Simulation summary

Within PBEsol+DMFT at 600 K, paramagnetic, rutile CrO$_2$ (double counting: following, kelvin: 600) is found to have an energy gap from paramagnetic DMFT of 0.0 eV, a largest persistent on-site moment along one axis in the paramagnetic DMFT solution of 1.9 μB and a highest DMFT-calculated instantaneous local moment along the quantization axis of 2.37 μB.